- tetragonal Ag3IrO4 in P4122, No. 91: r²SCAN average volume of silver atoms by Bader partitioning 17.8 Å³, average volume of iridium atoms by Bader partitioning 11.4 Å³, average volume of oxygen atoms by Bader partitioning 10.8 Å³
- rhombohedral K5CuAs2 in R-3m, No. 166: r2SCAN+rVV10 distance to the convex hull 0.0 meV/atom, cohesive energy (E_coh) 2.32 eV/atom, volumetric mass density 2.82 g cm⁻³
- ZrPd5Si in P4/mmm: r²SCAN free-carrier plasma frequency 2.93 eV, square root of the mean-square Fermi velocity 4.64 ×10⁵ m/s, ρλ 33.7 ×10⁻¹⁶ Ω m², lowest free-carrier plasma energy 2.76 eV, Drude plasma energy (maximum over directions) 3.01 eV, ρλ product along the best axis 32.2 ×10⁻¹⁶ Ω m²
- Tl3VS4 in I-43m: r2SCAN and r2SCAN+rVV10 total (electronic + ionic) dielectric constant 19.4
- tetragonal ScHfCu2 in P4/mmm, No. 123: r²SCAN magnetization 0.061 T, degree of spin polarisation at the Fermi energy 15 %
- beta-Na2S2: HSE calculated electronic band gap 2.36 eV
- bixbyite-type Tm2S3: r²SCAN average on-site force constant of Tm 143 N/m, average on-site force constant of S 119 N/m
- rhombohedral YAu2Zn in R-3m, No. 166: r²SCAN V/N 19.9 Å^3/atom
- Heusler Ru2MnSi: GGA-PBEsol spin-resolved plasma frequency ωp (each spin) 2.6 eV, per-spin electronic density of states D(EF) 0.30 per eV per atom, electron-phonon coupling strength for carriers of either spin 0.43, λtr (each spin) 0.42
- tetragonal NaCa2PO in P4/mmm, No. 123: PET-OMAD-S+D3(BJ) (machine-learned potential) bulk modulus B 70 GPa
- rhombohedral KTlAl2Br8 in R-3, No. 148: r2SCAN+rVV10 distance to the convex hull 16 meV/atom, cohesive energy (E_coh) 3.26 eV/atom, volumetric mass density 3.91 g cm⁻³, DFT+SOC formation energy -1.355 eV/atom
- C12H21NO2 in Cc: r2SCAN+rVV10 dNN(H–O) 0.98 angstrom, dNN(C–H) 1.09 angstrom, dNN(C–N) 1.16 angstrom, dNN(C–O) 1.43 angstrom, distance between nearest carbon atoms 1.46 angstrom